Computed values

[DFT (r2SCAN)] monoclinic CsCu₂Sc₃Te₆ (C2/m): E_g (r2SCAN, no SOC) = 0.21 eV
[r2SCAN+U] SrRuO4 (I41/a): K_0 = 73 GPa